Calculated properties

Formula  Symmetry  Functional  Remark  Result
TiNiB3  Cmcm  r²SCAN  the magnetic order is undecided  net moment 0.32 μB/formula unit
WRu$_5$  P-62m  r²SCAN  -  magnetic moment 0.00 μB/formula unit
chromium(II) bromide (CrBr$_2$)  Cmc2$_1$  r²SCAN+D3(BJ)  not the ground state  net magnetic moment 4.00 μB per formula unit
Ba$_7$MgAs$_{16}$S$_{32}$  P1  HSEsol  -  magnetic moment per formula unit 0.00 μB
Co5Pt6  Immm  r²SCAN  another spin order may be lower  total magnetic moment 12.72 μB/formula unit
magnesium metagermanate (MgGeO$_3$)  C222$_1$  r²SCAN  -  net magnetic moment 0.00 μB/formula unit
EuCdGeS4  Ama2  B3LYP  in its own antiferromagnetic order  total spin moment 0.00 μB/formula unit
UAuGa  P6$_3$/mmc  HSE06  other calculations of this phase find no net moment  magnetic moment 3.19 μB/formula unit